According to RPBE, a (110)-oriented Mo3Co2N surface (space group P4_132, #213) has an adsorption energy of whole CO in RPBE of -1.97 eV.